SnSi4 (space group R-3m) by PBEsol => wavenumber of the lowest-lying optical phonon at the Brillouin zone centre (negative if imaginary) 45.00 1/cm, κl,avg (300 K) 37.79 W m-1 K-1, κph(300 K) perpendicular to the c axis 46.82 W m-1 K-1, κph ∥ c at 300 K 19.72 W m-1 K-1, directionally averaged lattice thermal conductivity at 300 K without isotope scattering 41.53 W m-1 K-1
In4GaP3Sb2 (space group R3m), under an applied pressure of 8 GPa by MACE-MPA-0 (machine-learned potential) => wavenumber of the lowest-lying optical phonon at the Brillouin zone centre (negative if imaginary) 20.46 1/cm
WPt5 (space group P-62m), under an applied pressure of 6 GPa by CHGNet 0.3.0 (machine-learned potential) => wavenumber of the lowest-lying optical phonon at the Brillouin zone centre (negative if imaginary) 62.17 1/cm
ScCl3 (space group Pm-3m) by PBEsol => wavenumber of the lowest-lying optical phonon at the Brillouin zone centre (negative if imaginary) 74.26 1/cm, direction-averaged optical dielectric constant 3.635, mean long-wavelength refractive index 1.907, birefringence Δn (ne − no) 0.000